Computed values

YB (space group R-3m); r²SCAN+rVV10; volume of the conventional unit cell (hexagonal axes) 204.8 Å³; number of atoms in the cell 12
La3InO3 (space group #12); r2SCAN; volume of the conventional unit cell 636.2 Å³; number of formula units Z 4
TiPd4Al3 (space group #166); MACE-MPA-0 (machine-learned potential); volume of the conventional unit cell (hexagonal axes) 357.1 Å³; number of formula units Z 3
NiPt3P8 (space group #148); r2SCAN; volume of the conventional unit cell (hexagonal axes, 36 atoms) 545.4 Å³; volume per atom 15.15 Å³
InTh3Te2 (space group #63); r²SCAN+rVV10; volume of the conventional unit cell (24 atoms) 738.2 Å³
RhPdAs (space group #189); r²SCAN+D3(BJ); volume of the conventional unit cell 131.5 Å³; number of formula units Z 3; volume per atom 14.61 Å³
SrIn2N2 (space group P63/mmc); PET-MAD-S 1.6+D3(BJ) (machine-learned potential); volume of the conventional unit cell (Z = 2) 174.4 Å³
LiSe2 (space group #205); r2SCAN; volume of the conventional unit cell (12 atoms) 261.7 Å³; volume per atom 21.81 Å³